Simulation summary

r²SCAN run on NiPtRhV (I-4m2) finished: Fermi-level density of states g(EF) in the presence of SOC = 0.81 per eV per atom, cohesive energy with SOC = 5.33 eV/atom
r²SCAN run on MnPt6W (P4/mmm) finished: Fermi-level density of states g(EF) in the presence of SOC = 0.45 per eV per atom, cohesive energy with SOC = 5.59 eV/atom
r²SCAN run on BaPPt (P2_13) finished: Fermi-level density of states g(EF) in the presence of SOC = 0.29 per eV per atom
r²SCAN run on UNi2Ru (P4/mmm) finished: Fermi-level density of states g(EF) in the presence of SOC = 0.33 per eV per atom
r²SCAN run on Pt7Ti (I4/mmm) finished: Fermi-level density of states g(EF) in the presence of SOC = 0.79 per eV per atom, cohesive energy with SOC = 5.57 eV/atom
r²SCAN run on SbSc5Si2 (I4/mcm) finished: Fermi-level density of states g(EF) in the presence of SOC = 0.73 per eV per atom
r²SCAN run on Ge4Ir2Y3 (C2/m) finished: Fermi-level density of states g(EF) in the presence of SOC = 0.44 per eV per atom
r²SCAN run on Cu2Sn7Sr3 (Cmmm) finished: Fermi-level density of states g(EF) in the presence of SOC = 0.36 per eV per atom
r²SCAN run on Fe2TaZr (Fm-3m) finished: Fermi-level density of states g(EF) in the presence of SOC = 0.64 per eV per atom, cohesive energy with SOC = 5.60 eV/atom
r²SCAN+rVV10 run on PdPuRbS3 (P2_1/m) finished: Fermi-level density of states g(EF) in the presence of SOC = 0.27 per eV per atom
r²SCAN run on TiCr2Pt9 (P4/mmm) finished: Fermi-level density of states g(EF) in the presence of SOC = 0.96 per eV per atom, cohesive energy with SOC = 5.36 eV/atom
r²SCAN run on Ca4RhAu3 (R-3m) finished: Fermi-level density of states g(EF) in the presence of SOC = 0.51 per eV per atom
r²SCAN run on AuGa3Ge2In3 (P-62m) finished: Fermi-level density of states g(EF) in the presence of SOC = 0.34 per eV per atom
r²SCAN run on As2AuSc6Se3 (C2/m) finished: Fermi-level density of states g(EF) in the presence of SOC = 0.41 per eV per atom
r²SCAN run on FeNi5Pt2 (Pbam) finished: Fermi-level density of states g(EF) in the presence of SOC = 0.75 per eV per atom, cohesive energy with SOC = 4.87 eV/atom
r²SCAN run on CuInSTe2Zr (Cmcm) finished: Fermi-level density of states g(EF) in the presence of SOC = 0.006 per eV per atom